With HSE, we obtain for antisite zinc on the barium sublattice (ZnBa) in As1 Ba1 F1 Zn1 [P4/nmm] an acceptor ionization energy (0/-1) of 0.87 eV, a charge-state transition level (0/-1) under the CBM of 0.14 eV, a charge-state transition level (-1/-2) referenced to the VBM of 0.99 eV and a charge-state transition level (-1/-2) under the CBM of 0.02 eV. With r2SCAN with HSE06 band edges, we obtain for antisite niobium on the lutetium sublattice (NbLu) in scheelite LuNbO₄ [I4₁/a] (remark: further charges may be stable) a charge-state transition level (+2/+1) referenced to the VBM of 3.42 eV, a charge-state transition level (+2/+1) under the CBM of 1.93 eV and a charge-state transition level (+1/0) referenced to the VBM of 4.07 eV. With HSE, we obtain for manganese substituting for vanadium (Mn_V) in Ba3 O18 P4 V2 [P1̄] (remark: further charges may be stable) an acceptor ionization energy (0/-1) of 1.85 eV, a charge-state transition level (0/-1) under the CBM of 1.37 eV, a charge-state transition level (-1/-2) referenced to the VBM of 2.80 eV and a charge-state transition level (-1/-2) under the CBM of 0.41 eV. With HSE, we obtain for arsenic substituting for selenium (AsSe) in β-Ga₂Se₃ [Cc] (at (0.16, 0.08, 0.38), Wyckoff 4a) (remark: further charges may be stable) an acceptor ionization energy (0/-1) of 0.55 eV and a charge-state transition level (0/-1) under the CBM of 1.56 eV. Calculations on a palladium interstitial defect (Pdᵢ) in beta-Si₃N₄ with r2SCAN with HSE06 band edges yield a charge-state transition level (+2/+1) referenced to the VBM of 0.67 eV, a charge-state transition level (+2/+1) under the CBM of 5.10 eV, a charge-state transition level (+1/0) referenced to the VBM of 2.07 eV, a donor ionization energy (+1/0) of 3.70 eV, an acceptor ionization energy (0/-1) of 4.93 eV and a charge-state transition level (0/-1) under the CBM of 0.83 eV. With HSE, we obtain for a hydrogen interstitial defect (Hᵢ) in F4 La2 S2 Sr1 [I4/mmm] a charge-state transition level (+1/-1) referenced to the VBM of 2.03 eV and a charge-state transition level (+1/-1) under the CBM of 0.72 eV. With r2SCAN with HSE06 band edges, we obtain for nitrogen substituting for oxygen (NO) in CaGeO₃ perovskite [Pnma] (crystallographic site 8d, x/a = 0.21, y/b = 0.54, z/c = 0.71) a charge-state transition level (+1/0) referenced to the VBM of 1.45 eV, a donor ionization energy (+1/0) of 2.44 eV, an acceptor ionization energy (0/-1) of 2.30 eV and a charge-state transition level (0/-1) under the CBM of 1.58 eV. With r2SCAN with HSE06 band edges, we obtain for a vacancy on the titanium sublattice (VTi) in O24 P6 Ti3 W1 [R3] (at (0, 0, 0.22), Wyckoff 3a) (remark: further charges may be stable) a charge-state transition level (+3/+2) referenced to the VBM of 1.15 eV, a charge-state transition level (+3/+2) under the CBM of 2.79 eV, a charge-state transition level (+2/+1) referenced to the VBM of 1.18 eV, a charge-state transition level (+2/+1) under the CBM of 2.75 eV, an acceptor ionization energy (0/-1) of 1.55 eV and a charge-state transition level (0/-1) under the CBM of 2.38 eV.